Simulation summary

Task: estimate the DFT (r2SCAN) result for Ta₃N₄ (Pnma).
Answer: cell volume per atom 10.3 Å3/atom

Q: What does DFT (r2SCAN) give for LaPdAu (Cmcm)?
A: The cell volume per atom is 23.0 Å3/atom.

Q: What does r²SCAN+rVV10 give for LaTiVO₆ (P-1)?
A: The cell volume per atom is 12.7 Å3/atom.

Q: What does DFT (PBEsol) give for Fe₂RbSe₂ (I4/mmm)?
A: The cell volume per atom is 20.8 Å3/atom.